1. Ga₄P₃As (Pmm2): LDA volume of the unit cell 161.7 Å³, number of formula units Z 1
2. Ti₃W₄ (Fmmm): EAM (force field) unit-cell volume 464.6 Å³, number of formula units Z 4
3. Ti2SnO6 (C2/m): B3LYP unit cell volume (Z = 2) 214.7 Å³
4. BaSrZr2O6 (P4/mmm): SevenNet-0 (machine-learned potential) volume of the unit cell 150.9 Å³, number of formula units Z 1, volume per atom 15.09 Å³
5. Rb2KNb3O9 (P3m1): SevenNet-0+D3(BJ) (machine-learned potential) unit cell volume (Z = 1) 205.6 Å³, volume per atom 13.71 Å³
6. InHgO (P4/mmm): AM05 conventional cell volume 56.83 Å³, number of atoms in the cell 3
7. Hg2ReO4(OH) (P-1): r²SCAN+rVV10 conventional cell volume (18 atoms) 294.5 Å³, volume per atom 16.36 Å³
8. PdPt₇Si₄ (I4̄2m): HSE06 cell volume (Z = 2) 367.5 Å³, volume per atom 15.31 Å³
9. phosphorus trioxide (Fd3̄m): r²SCAN+D4 volume of the conventional unit cell 1324 Å³, number of formula units Z 16
10. Ta2WRu3 (Amm2): r2SCAN unit cell volume 185.8 Å³, number of atoms in the cell 12
11. FeB-type YbCu: r²SCAN+rVV10 conventional cell volume (Z = 4) 168.5 Å³
12. TiSiO4 (P-421m): PBEsol unit-cell volume (Z = 2) 109.0 Å³